{"compound": "monoclinic AsGa4Sb3", "space_group": "Cm, No. 8", "method": "r2SCAN meta-GGA", "unit-cell volume [Å³]": 436.4, "number of formula units Z": 2, "volume per atom [Å³]": 27.28}
{"compound": "tetragonal Al10MnRu5", "space_group": "I4mm, No. 107", "method": "PET-OMat-S (machine-learned potential)", "unit-cell volume (Z = 2) [Å³]": 444.1}
{"compound": "tetragonal Au2O4Sr", "space_group": "I41/a, No. 88", "method": "r2SCAN meta-GGA", "unit-cell volume (Z = 4) [Å³]": 393.4}
{"compound": "triclinic Al3In3O16Si5", "space_group": "P1, No. 1", "method": "r²SCANh", "unit-cell volume (Z = 1) [Å³]": 418.8}